| Formula | Space group | Theory | Result |
|---|---|---|---|
| Ni5Fe2V | Fmm2 | r²SCAN | m(V) -1.39 μ_B; m(Fe) 2.99 μ_B |
| PuSe2Cl4 | P-1 | r2SCAN+rVV10 | m(Pu) 4.21 μ_B |
| MnCuCl5 | C2/c | r2SCAN+U+rVV10 | m(Cu) -0.57 μ_B; m(Mn) 3.82 μ_B |
| Pt2RhV | Amm2 | r²SCAN | m(Rh) -0.46 μ_B |